{"compound": "KCuThS3", "space_group": "Cmcm", "system": "negative charge carriers (e⁻)", "method": "r²SCAN+SOC", "S (300 K, doping 1e+18 cm⁻³) [uV/K]": -506, "S (300 K, doping 1e+19 cm⁻³) [uV/K]": -311, "S (300 K, doping 1e+20 cm⁻³) [uV/K]": -136, "S (300 K, doping 1e+21 cm⁻³) [uV/K]": -36}
{"compound": "BaYGe4N7", "space_group": "P63mc", "system": "holes", "method": "r²SCAN+SOC", "S (300 K, doping 1e+18 cm⁻³) [uV/K]": 716, "S (300 K, doping 1e+19 cm⁻³) [uV/K]": 518, "S (300 K, doping 1e+20 cm⁻³) [uV/K]": 320, "S (300 K, doping 1e+21 cm⁻³) [uV/K]": 123}
{"compound": "SrBiO3", "space_group": "R3", "system": "holes", "method": "r²SCAN+SOC", "remark": "The holes are so heavy that they may hop rather than move in bands, which the calculation assumes", "S (300 K, doping 1e+18 cm⁻³) [uV/K]": 841, "S (300 K, doping 1e+19 cm⁻³) [uV/K]": 643, "S (300 K, doping 1e+20 cm⁻³) [uV/K]": 444, "S (300 K, doping 1e+21 cm⁻³) [uV/K]": 242}
{"compound": "cubic ScH3", "system": "negative charge carriers (e⁻)", "method": "HSE06+SOC", "S (300 K, doping 1e+18 cm⁻³) [uV/K]": -8, "S (300 K, doping 1e+19 cm⁻³) [uV/K]": -8, "S (300 K, doping 1e+20 cm⁻³) [uV/K]": -8, "S (300 K, doping 1e+21 cm⁻³) [uV/K]": -11}
{"compound": "Na3SbS4", "space_group": "I-43m", "system": "holes", "method": "r²SCAN+SOC", "S (300 K, doping 1e+18 cm⁻³) [uV/K]": 620, "S (300 K, doping 1e+19 cm⁻³) [uV/K]": 423, "S (300 K, doping 1e+20 cm⁻³) [uV/K]": 235, "S (300 K, doping 1e+21 cm⁻³) [uV/K]": 86}
{"compound": "CsHSi2O5", "space_group": "Pnma", "system": "electrons", "method": "HSE06+SOC", "S (300 K, doping 1e+18 cm⁻³) [uV/K]": -402, "S (300 K, doping 1e+19 cm⁻³) [uV/K]": -211, "S (300 K, doping 1e+20 cm⁻³) [uV/K]": -69}
{"compound": "RbInW2O8", "space_group": "P-3m1", "system": "holes", "method": "r²SCAN+SOC", "S (300 K, doping 1e+18 cm⁻³) [uV/K]": 766, "S (300 K, doping 1e+19 cm⁻³) [uV/K]": 568, "S (300 K, doping 1e+20 cm⁻³) [uV/K]": 370, "S (300 K, doping 1e+21 cm⁻³) [uV/K]": 174}
{"compound": "Na2O", "space_group": "Fm-3m", "system": "holes", "method": "r²SCAN+SOC", "remark": "The holes are so heavy that they may hop rather than move in bands, which the calculation assumes", "S (300 K, doping 1e+18 cm⁻³) [uV/K]": 930, "S (300 K, doping 1e+19 cm⁻³) [uV/K]": 732, "S (300 K, doping 1e+20 cm⁻³) [uV/K]": 534, "S (300 K, doping 1e+21 cm⁻³) [uV/K]": 336}
{"compound": "Ag2ZnSiTe4", "space_group": "I-42m", "system": "holes", "method": "r²SCAN+SOC", "remark": "The undoped crystal's own electrons and holes change the coefficient by 10 μV/K or more up to 10¹⁸ per cm³ at 600 K and up to 10¹⁹ at 900 K, and the second set's often at heavier doping and lower temperature too. Those values, of which some even have their sign reversed, hang on the gap, and on giving electrons and holes the same relaxation time. r2SCAN usually makes a gap too narrow. HSE06 gives these bands a gap of 0.75 eV", "S (300 K, doping 1e+18 cm⁻³) [uV/K]": 325, "S (300 K, doping 1e+19 cm⁻³) [uV/K]": 174, "S (300 K, doping 1e+20 cm⁻³) [uV/K]": 106, "S (300 K, doping 1e+21 cm⁻³) [uV/K]": 52}
{"compound": "MgSc2HfS6", "space_group": "R3", "system": "holes", "method": "HSE06+SOC", "S (300 K, doping 1e+18 cm⁻³) [uV/K]": 459, "S (300 K, doping 1e+19 cm⁻³) [uV/K]": 271, "S (300 K, doping 1e+20 cm⁻³) [uV/K]": 129, "S (300 K, doping 1e+21 cm⁻³) [uV/K]": 56}
{"compound": "Sr3(BO3)As", "space_group": "P63/mmc", "system": "negative charge carriers (e⁻)", "method": "r²SCAN+SOC", "S (300 K, doping 1e+18 cm⁻³) [uV/K]": -337, "S (300 K, doping 1e+19 cm⁻³) [uV/K]": -156, "S (300 K, doping 1e+20 cm⁻³) [uV/K]": -81, "S (300 K, doping 1e+21 cm⁻³) [uV/K]": -67}
{"compound": "CsNb(PO4)2", "space_group": "C2/m", "system": "holes", "method": "HSE06+SOC", "remark": "The holes are so heavy that they may hop rather than move in bands, which the calculation assumes", "S (300 K, doping 1e+18 cm⁻³) [uV/K]": 711, "S (300 K, doping 1e+19 cm⁻³) [uV/K]": 513, "S (300 K, doping 1e+20 cm⁻³) [uV/K]": 314, "S (300 K, doping 1e+21 cm⁻³) [uV/K]": 118}
{"compound": "zincospiroffite (Zn2Te3O8)", "system": "negative charge carriers (e⁻)", "method": "r²SCAN+SOC", "S (300 K, doping 1e+18 cm⁻³) [uV/K]": -686, "S (300 K, doping 1e+19 cm⁻³) [uV/K]": -488, "S (300 K, doping 1e+20 cm⁻³) [uV/K]": -290, "S (300 K, doping 1e+21 cm⁻³) [uV/K]": -94}
{"compound": "Li2Ta4O11", "space_group": "R-3c", "system": "negative charge carriers (e⁻)", "method": "HSE06+SOC", "S (300 K, doping 1e+18 cm⁻³) [uV/K]": -643, "S (300 K, doping 1e+19 cm⁻³) [uV/K]": -445, "S (300 K, doping 1e+20 cm⁻³) [uV/K]": -251, "S (300 K, doping 1e+21 cm⁻³) [uV/K]": -77}
{"compound": "YBi2InO6", "space_group": "P21/c", "system": "holes", "method": "r²SCAN+SOC", "S (300 K, doping 1e+18 cm⁻³) [uV/K]": 734, "S (300 K, doping 1e+19 cm⁻³) [uV/K]": 536, "S (300 K, doping 1e+20 cm⁻³) [uV/K]": 340, "S (300 K, doping 1e+21 cm⁻³) [uV/K]": 157}
{"compound": "Sr3ZnSb2O9", "space_group": "P-3m1", "system": "holes", "method": "HSE06+SOC", "S (300 K, doping 1e+18 cm⁻³) [uV/K]": 740, "S (300 K, doping 1e+19 cm⁻³) [uV/K]": 542, "S (300 K, doping 1e+20 cm⁻³) [uV/K]": 346, "S (300 K, doping 1e+21 cm⁻³) [uV/K]": 161}
{"compound": "TiS3", "space_group": "P21/m", "system": "holes", "method": "HSE06+SOC", "S (300 K, doping 1e+18 cm⁻³) [uV/K]": 526, "S (300 K, doping 1e+19 cm⁻³) [uV/K]": 328, "S (300 K, doping 1e+20 cm⁻³) [uV/K]": 137, "S (300 K, doping 1e+21 cm⁻³) [uV/K]": 53}
{"compound": "As2P", "space_group": "C2/m", "system": "holes", "method": "HSE06+SOC", "S (300 K, doping 1e+18 cm⁻³) [uV/K]": 508, "S (300 K, doping 1e+19 cm⁻³) [uV/K]": 312, "S (300 K, doping 1e+20 cm⁻³) [uV/K]": 135, "S (300 K, doping 1e+21 cm⁻³) [uV/K]": 42}
{"compound": "MoTe2", "space_group": "P21/m", "system": "negative charge carriers (e⁻)", "method": "r²SCAN+SOC", "remark": "The undoped crystal's own electrons and holes change the coefficient by 10 μV/K or more up to 10²⁰ per cm³ at 300 K, up to 10²¹ at 600 K and up to 10²¹ at 900 K, and the second set's often at heavier doping and lower temperature too. Those values hang on the overlap, and on giving electrons and holes the same relaxation time. r2SCAN can close a real gap. HSE06 gives these bands no gap", "S (300 K, doping 1e+18 cm⁻³) [uV/K]": -17, "S (300 K, doping 1e+19 cm⁻³) [uV/K]": -19, "S (300 K, doping 1e+20 cm⁻³) [uV/K]": -34, "S (300 K, doping 1e+21 cm⁻³) [uV/K]": -40}
{"compound": "Cs2S3", "space_group": "Cmc21", "system": "holes", "method": "HSE06+SOC", "remark": "The holes are so heavy that they may hop rather than move in bands, which the calculation assumes", "S (300 K, doping 1e+18 cm⁻³) [uV/K]": 704, "S (300 K, doping 1e+19 cm⁻³) [uV/K]": 506, "S (300 K, doping 1e+20 cm⁻³) [uV/K]": 310, "S (300 K, doping 1e+21 cm⁻³) [uV/K]": 127}
{"compound": "γ-ZrP (Zr(H2PO4)(PO4)·2H2O)", "system": "holes", "method": "r²SCAN+SOC", "remark": "The holes are so heavy that they may hop rather than move in bands, which the calculation assumes", "S (300 K, doping 1e+18 cm⁻³) [uV/K]": 726, "S (300 K, doping 1e+19 cm⁻³) [uV/K]": 528, "S (300 K, doping 1e+20 cm⁻³) [uV/K]": 331, "S (300 K, doping 1e+21 cm⁻³) [uV/K]": 146}
{"compound": "Y(SeO3)F", "space_group": "P21/m", "system": "holes", "method": "HSE06+SOC", "S (300 K, doping 1e+18 cm⁻³) [uV/K]": 672, "S (300 K, doping 1e+19 cm⁻³) [uV/K]": 474, "S (300 K, doping 1e+20 cm⁻³) [uV/K]": 278, "S (300 K, doping 1e+21 cm⁻³) [uV/K]": 106}
{"compound": "LaInTeO6", "space_group": "P312", "system": "holes", "method": "r²SCAN+SOC", "S (300 K, doping 1e+18 cm⁻³) [uV/K]": 775, "S (300 K, doping 1e+19 cm⁻³) [uV/K]": 577, "S (300 K, doping 1e+20 cm⁻³) [uV/K]": 380, "S (300 K, doping 1e+21 cm⁻³) [uV/K]": 190}
{"compound": "MgSeO3", "space_group": "Pnma", "system": "negative charge carriers (e⁻)", "method": "r²SCAN+SOC", "S (300 K, doping 1e+18 cm⁻³) [uV/K]": -631, "S (300 K, doping 1e+19 cm⁻³) [uV/K]": -433, "S (300 K, doping 1e+20 cm⁻³) [uV/K]": -238, "S (300 K, doping 1e+21 cm⁻³) [uV/K]": -75}
{"compound": "2H-SiC", "system": "holes", "method": "r²SCAN+SOC", "S (300 K, doping 1e+18 cm⁻³) [uV/K]": 584, "S (300 K, doping 1e+19 cm⁻³) [uV/K]": 386, "S (300 K, doping 1e+20 cm⁻³) [uV/K]": 196, "S (300 K, doping 1e+21 cm⁻³) [uV/K]": 65}
{"compound": "InSnF3", "space_group": "Cm", "system": "holes", "method": "HSE06+SOC", "S (300 K, doping 1e+18 cm⁻³) [uV/K]": 474, "S (300 K, doping 1e+19 cm⁻³) [uV/K]": 279, "S (300 K, doping 1e+20 cm⁻³) [uV/K]": 109, "S (300 K, doping 1e+21 cm⁻³) [uV/K]": 28}
{"compound": "CdSeO4·H2O", "space_group": "P21/c", "system": "electrons", "method": "r²SCAN+SOC", "S (300 K, doping 1e+18 cm⁻³) [uV/K]": -387, "S (300 K, doping 1e+19 cm⁻³) [uV/K]": -198, "S (300 K, doping 1e+20 cm⁻³) [uV/K]": -61}
{"compound": "Ag2HgSnSe2S2", "space_group": "C2", "system": "negative charge carriers (e⁻)", "method": "r²SCAN+SOC", "remark": "The undoped crystal's own electrons and holes change the coefficient by 10 μV/K or more up to 10¹⁸ per cm³ at 600 K and up to 10¹⁹ at 900 K, and the second set's often at heavier doping and lower temperature too. Those values hang on the gap, and on giving electrons and holes the same relaxation time. r2SCAN usually makes a gap too narrow. HSE06 gives these bands a gap of 0.74 eV", "S (300 K, doping 1e+18 cm⁻³) [uV/K]": -174, "S (300 K, doping 1e+19 cm⁻³) [uV/K]": -62, "S (300 K, doping 1e+20 cm⁻³) [uV/K]": -24}
{"compound": "SrGaAsO", "space_group": "P63mc", "system": "negative charge carriers (e⁻)", "method": "HSE06+SOC", "S (300 K, doping 1e+18 cm⁻³) [uV/K]": -318, "S (300 K, doping 1e+19 cm⁻³) [uV/K]": -164, "S (300 K, doping 1e+20 cm⁻³) [uV/K]": -52}
{"compound": "RbGeBr3", "space_group": "Pna21", "system": "holes", "method": "HSE06+SOC", "S (300 K, doping 1e+18 cm⁻³) [uV/K]": 348, "S (300 K, doping 1e+19 cm⁻³) [uV/K]": 164, "S (300 K, doping 1e+20 cm⁻³) [uV/K]": 49}
{"compound": "Ag2Ga2Te3Se", "space_group": "C2", "system": "negative charge carriers (e⁻)", "method": "HSE06+SOC", "S (300 K, doping 1e+18 cm⁻³) [uV/K]": -209, "S (300 K, doping 1e+19 cm⁻³) [uV/K]": -71, "S (300 K, doping 1e+20 cm⁻³) [uV/K]": -23}
{"compound": "Ba5ZrN4F2", "space_group": "Amm2", "system": "holes", "method": "HSE06+SOC", "S (300 K, doping 1e+18 cm⁻³) [uV/K]": 578, "S (300 K, doping 1e+19 cm⁻³) [uV/K]": 380, "S (300 K, doping 1e+20 cm⁻³) [uV/K]": 183, "S (300 K, doping 1e+21 cm⁻³) [uV/K]": 60}